First-principles data

Crystal, Symmetry, Case, Functional, Maximum host-atom displacement [Å]
MnIr4Ga3, I4/mmm, "neutral C interstitial, 32-atom cell", DFT (r2SCAN), 0.349
InGa5Al2N8, P-42m, "neutral Al interstitial, 32-atom cell", DFT (r2SCAN), 0.867
In3N2P, P1, "neutral phosphorus self-interstitial, calculated in a cell of 24 atoms", DFT (r2SCAN), 0.750
calcium lanthanum selenide CaLa2Se4, P2/m, "neutral hydrogen interstitial, calculated in a cell of 28 atoms", DFT (r2SCAN), 0.197